Simulation summary

* orthorhombic barium silver tin sulfide (BaAg2SnS4) (space group No. 23): HSE06 hole Fermi surface complexity factor (HSE06) 1.0, mh* in the lightest direction (HSE06) 0.37 mₑ, largest eigenvalue of the HSE06 hole effective mass tensor 0.79 mₑ, minimum same-k energy spacing between the topmost valence band and the next near the valence band maximum in HSE06 1.76 eV, assured valence-band Fermi surface complexity factor Nv*K* from HSE06 1.0, assured valence-band density of states effective mass at the HSE06 level 0.48 mₑ
* tetragonal barium platinum sulfide (BaPt2S3) (space group No. 92): HSE06 hole Fermi surface complexity factor (HSE06) 0.9, mh* in the lightest direction (HSE06) 1.18 mₑ, largest eigenvalue of the HSE06 hole effective mass tensor 1.79 mₑ, minimum same-k energy spacing between the topmost valence band and the next near the valence band maximum in HSE06 0.04 eV, assured valence-band Fermi surface complexity factor Nv*K* from HSE06 0.9, assured valence-band density of states effective mass at the HSE06 level 1.24 mₑ